Calculations on V5S8 (C2/m) with PBEsol+DMFT yield a maximum long-time d-shell magnetic moment in the paramagnetic phase of 2.089 μB, a largest instantaneous d-electron local moment of 2.479 μB and a mass enhancement factor of 2.352.